Calculated properties

With r2SCAN+U, we obtain for Bi2NiTiO6 (R3) a hole mass (in the ab plane) of 2.4 m_e and a hole mass (along c) of 12 m_e.
Calculations on RbAmPS₄ (No. 11) with r2SCAN+rVV10 yield a hole mass (along b) of 1.7 m_e.
Calculations on Rb₃IrO₄ (No. 139) with r2SCAN meta-GGA yield a hole mass (in the ab plane) of 19 m_e and a hole mass (along c) of 14 m_e.
With r2SCAN+U, we obtain for AlCr2VO6 (R3) a hole mass (in the ab plane) of 8.1 m_e and a hole mass (along c) of 5.7 m_e.
With r2SCAN meta-GGA, we obtain for LaCl2F (C2/c) a hole mass (at 5° from c) of 1.1 m_e, a hole mass (at 5° from the normal to the bc plane) of 8.5 m_e and a hole mass (along b) of 16 m_e.
Calculations on Y₄OsBr₄ (No. 15) with r2SCAN+rVV10 yield a hole mass (along c) of 0.78 m_e, a hole mass (along a) of 46 m_e and a hole mass (along b) of 47 m_e.
Calculations on Sr2BiAmO6 (P21/c) with r2SCAN meta-GGA yield a hole mass (at 11° from c) of 1.9 m_e, a hole mass (along b) of 2.6 m_e and a hole mass (at 11° from the normal to the bc plane) of 5.3 m_e.
Calculations on Pb(XeF₂)₃(AsF₆)₂ (No. 12) with r2SCAN+rVV10 yield a hole mass (along b) of 2.1 m_e, a hole mass (at 3° from the normal to the bc plane) of 2.8 m_e and a hole mass (at 3° from c) of 5.3 m_e.
With r2SCAN+rVV10, we obtain for BaPdCl₄ (No. 60) a hole mass (along c) of 1.2 m_e, a hole mass (along b) of 23 m_e and a hole mass (along a) of 24 m_e.
Calculations on LaAlTe₃ (No. 12) with r2SCAN+rVV10 yield a hole mass (along b) of 0.41 m_e, a hole mass (at 15° from the normal to the bc plane) of 0.61 m_e and a hole mass (at 15° from c) of 1.1 m_e.
With r2SCAN meta-GGA, we obtain for Ag2PS3 (P21/c) a hole mass (along b) of 3.1 m_e, a hole mass (along a) of 4.0 m_e and a hole mass (normal to the ab plane) of 43 m_e.
With r2SCAN meta-GGA, we obtain for Li6Sn2O7 (P-1) a hole mass (at 10° from [1−11]) of 2.0 m_e, a hole mass (at 15° from [10−1]) of 4.2 m_e and a hole mass (at 18° from [110]) of 8.1 m_e.
With r2SCAN+U, we obtain for MnSc₂TiO₆ (No. 146) a hole mass (in the ab plane) of 18 m_e.
With r2SCAN+U, we obtain for VO₂ (No. 44) a hole mass (along a) of 3.4 m_e, a hole mass (along b) of 18 m_e and a hole mass (along c) of 21 m_e.
With r2SCAN+rVV10, we obtain for C7H15BrN2O (P21) a hole mass (along b) of 6.9 m_e, a hole mass (at 7° from c) of 17 m_e and a hole mass (at 7° from the normal to the bc plane) of 32 m_e.
Calculations on NbON (No. 12) with r2SCAN meta-GGA yield a hole mass (along b) of 1.5 m_e, a hole mass (at 9° from c) of 3.5 m_e and a hole mass (at 9° from the normal to the bc plane) of 9.6 m_e.
Calculations on TlCaCo₂Cl₈ (No. 2) with r2SCAN+U+rVV10 yield a hole mass (at 10° from b) of 5.0 m_e, a hole mass (at 7° from the normal to the ab plane) of 6.2 m_e and a hole mass (at 19° from the normal to the bc plane) of 21 m_e.
With r2SCAN+U, we obtain for Ba2NdMoO6 (C2/m) a hole mass (at 15° from c) of 3.1 m_e, a hole mass (along b) of 3.2 m_e and a hole mass (at 15° from the normal to the bc plane) of 15 m_e.
With r2SCAN+U, we obtain for La₂MgNiO₆ (No. 148) a hole mass (in the ab plane) of 3.8 m_e and a hole mass (along c) of 1.8 m_e.
With r2SCAN+rVV10, we obtain for CsCdIrBr₆ (No. 149) a hole mass (in the ab plane) of 4.7 m_e and a hole mass (along c) of 13 m_e.
Calculations on Rb₂CdU₂Te₆ (No. 12) with r2SCAN+rVV10 yield a hole mass (along a) of 4.2 m_e and a hole mass (along b) of 5.5 m_e.
With r2SCAN+U, we obtain for SrBiCr2O6 (P1) a hole mass (at 21° from b) of 2.0 m_e, a hole mass (at 20° from the normal to the bc plane) of 3.5 m_e and a hole mass (at 23° from [011]) of 9.2 m_e.
Calculations on ScPSe₂S₂ (No. 2) with r2SCAN+rVV10 yield a hole mass (at 14° from the normal to the ac plane) of 0.54 m_e, a hole mass (at 20° from [101]) of 4.0 m_e and a hole mass (at 23° from the normal to the bc plane) of 6.2 m_e.
With r2SCAN+rVV10, we obtain for C₁₅H₈F₅NO₃ (No. 4) a hole mass (at 2° from a) of 5.0 m_e and a hole mass (at 2° from the normal to the ab plane) of 45 m_e.